Computed values

## Sc$_{2}$NiZn$_{3}$ (R$\bar{3}$m)
DFT-r2SCAN results
remark: metallic, and in good metals electrons carry most of the heat
electronic thermal conductivity from the Wiedemann–Franz law at 300 K: 29 W/(m K)
B/G: 1.83
longitudinal sound velocity v$_{L}$: 5.48 km s⁻¹
transverse sound velocity: 3.08 km s⁻¹
Debye sound velocity v$_{D}$: 3.43 km s⁻¹
T$_{Debye}$: 408 K
κ$_{ph}$,min: 1.0 W/(m K)

## MgCu$_{5}$ (P$\bar{6}$2m)
DFT-r2SCAN results
remark: metallic, and in good metals electrons carry most of the heat
electronic thermal conductivity from the Wiedemann–Franz law at 300 K: 190 W/(m K)
B/G: 2.71
longitudinal sound velocity v$_{L}$: 4.76 km s⁻¹
transverse sound velocity: 2.37 km s⁻¹
Debye sound velocity v$_{D}$: 2.65 km s⁻¹
T$_{Debye}$: 341 K
κ$_{ph}$,min: 0.98 W/(m K)